Computed values

CdMg7S6Te2 in P3m1 by LDA => calculated electronic band gap 0.60 eV
tetragonal Br1 F3 Sn1 in #129 by DD-r2SCANH with spin-orbit coupling => calculated electronic band gap 4.51 eV
rock-salt PbTe in #225 by PBE0 => calculated electronic band gap 1.41 eV; vs experiment: band gap 0.32 eV (rock salt, 300 K)
Na2HfF6 in P21/c by HSE => calculated electronic band gap 9.33 eV
trigonal Cl2 Mg1 O8 in #147 by r²SCAN => calculated electronic band gap 6.74 eV
orthorhombic Al2 O4 Pb1 in #40 by HSE => calculated electronic band gap 4.96 eV
tetragonal F6 Lu1 Rb3 in #139 by r2SCAN+rVV10 => calculated electronic band gap 4.56 eV
tetragonal Ga1 H4 Li1 in #88 by HSE => calculated electronic band gap 4.75 eV
tetragonal Cs2 F6 Ge1 Rn1 in #139 by r2SCAN+rVV10 => calculated electronic band gap 6.24 eV
rhombohedral Ba3 S4 Sn1 in #160 by DD-r2SCANH with spin-orbit coupling => calculated electronic band gap 2.56 eV
trigonal As1 I2 Sb1 Te2 in #156 by HSE => calculated electronic band gap 1.05 eV
NaCuS in Cmcm by HSE => calculated electronic band gap 2.68 eV
scheelite-type SrMoO4 in #88, (0 0 1) surface plane, t_film = 9.1 Å by PBE0@PBE => calculated electronic band gap 6.24 eV
trigonal Co1 Li2 Rh1 S4 in #164 by r²SCAN => calculated electronic band gap 0.93 eV
tetragonal ordered Sb0.5P1.5Ga in #119 by GGA-PBE => calculated electronic band gap 0.00 eV
PrP in Fm-3m by r2SCAN+rVV10 (remark: 4f levels left out) => calculated electronic band gap 0.00 eV
monoclinic Ge2 N1 O1 P1 in #9, (001) plane strained biaxially by +3.6%, remaining dimensions unchanged by HSE06@PBE => calculated electronic band gap 2.96 eV
rhombohedral I1 Pb2 Sb1 in #166 by r2SCAN+rVV10 => calculated electronic band gap 0.09 eV
monoclinic Hg1 Na2 S2 in #12 by HSE => calculated electronic band gap 2.75 eV
RbB5C in Pm by an optimally tuned hybrid with spin-orbit coupling => calculated electronic band gap 2.14 eV
trigonal As2 H1 Mg2 Na1 in #156, start: r²SCAN by GW (G0W0@r2SCAN) => calculated electronic band gap 2.21 eV
BiNbO4 in P21 by r2SCAN+D3 => calculated electronic band gap 3.11 eV; vs experiment: BiNbO4 (phase not stated): band gap 3.5 eV
t-ZrO2, (001) plane strained biaxially by +3%, remaining dimensions unchanged by GW (G0W0@PBE) => calculated electronic band gap 4.96 eV; vs experiment: unstrained ZrO2 (tetragonal, P42/nmc): band gap 5.8 eV
tetragonal I1 O4 Pa1 Pb2 in #123 by HSE => calculated electronic band gap 2.91 eV
tetragonal ordered CdTe0.5Se0.5 in #115 by GGA-PBEsol => calculated electronic band gap 0.40 eV
PbThO3 in P4/mmm by r²SCAN => calculated electronic band gap 0.00 eV
delafossite AgInO2 by HSE => calculated electronic band gap 1.63 eV; vs experiment: band gap 1.92 eV (α, delafossite)
hexagonal Al1 Bi2 Cu12 Zn1 in #187, uniaxial strain ε = -1.6% along [11-20] by BLYP => calculated electronic band gap 0.00 eV
hexagonal As1 Au1 Ba1 in #194 by HSE => calculated electronic band gap 0.00 eV
monoclinic Lu1 Na3 O5 Ti1 in #5 by HSE => calculated electronic band gap 5.31 eV
orthorhombic NaMgPO4·H2O in #31 by DD-r2SCANH => calculated electronic band gap 9.28 eV
tetragonal Cd1 Ce1 O8 P2 in #119 by HSE => calculated electronic band gap 3.14 eV